DFT results

Task: estimate the DFT-r2SCAN result for Ba2Mg4Ge3Bi (P-4m2, no. 115).
Answer: N(EF) with SOC 0.16 per eV per atom

Task: estimate the DFT-r2SCAN result for YRh4GaSn2 (R-3m).
Answer: N(EF) with SOC 0.54 per eV per atom

Task: estimate the DFT-r2SCAN result for the lanthanum platinum silicide La2Pt8Si (Amm2, no. 38).
Answer: N(EF) with SOC 0.45 per eV per atom and spin-orbit-corrected cohesive energy E_coh 5.86 eV atom⁻¹

Task: estimate the DFT-r2SCAN result for CsCoOsP2 (I-4m2).
Answer: N(EF) with SOC 0.32 per eV per atom

Q: What does r2SCAN+rVV10 give for CoTa2Se6 (P-1)?
A: The N(EF) with SOC is 0.18 per eV per atom.

Task: estimate the DFT-r2SCAN result for the iron telluride Fe5Te4 (C2/m, no. 12).
Answer: N(EF) with SOC 0.37 per eV per atom

Task: estimate the DFT-r2SCAN result for the europium neptunium nitride EuNpN3 (Imma, no. 74).
Answer: N(EF) with SOC 1.15 per eV per atom

Q: What does DFT-r2SCAN give for the hafnium osmium phosphide HfOsP (P-62m, no. 189)?
A: The N(EF) with SOC is 0.51 per eV per atom and the spin-orbit-corrected cohesive energy E_coh is 6.68 eV atom⁻¹.

Task: estimate the DFT-r2SCAN result for the Sc-Ag-Sn compound Sc6Ag5Sn (Immm, no. 71).
Answer: N(EF) with SOC 0.71 per eV per atom

Task: estimate the DFT-r2SCAN result for Sc2SbSe (Pnma, no. 62).
Answer: N(EF) with SOC 0.43 per eV per atom

Task: estimate the DFT-r2SCAN result for Ra4Au (Pm-3m).
Answer: N(EF) with SOC 0.45 per eV per atom

Q: What does DFT-r2SCAN give for the Gd-Mg-Hg-Ga compound Gd3Mg3HgGa2 (P-62m, no. 189)?
A: The N(EF) with SOC is 0.36 per eV per atom.

Task: estimate the DFT-r2SCAN result for the La-Mg-Au-Zn compound LaMgAuZn (F-43m, no. 216).
Answer: N(EF) with SOC 0.46 per eV per atom

Q: What does DFT-r2SCAN give for the In-Sn-Bi compound In12Sn6Bi (R-3m, no. 166)?
A: The N(EF) with SOC is 0.41 per eV per atom.

Task: estimate the DFT-r2SCAN result for AgBi2IrO6 (R3).
Answer: N(EF) with SOC 0.14 per eV per atom

Task: estimate the DFT-r2SCAN result for the Hf-V-In compound HfV4In (F-43m, no. 216).
Answer: N(EF) with SOC 0.87 per eV per atom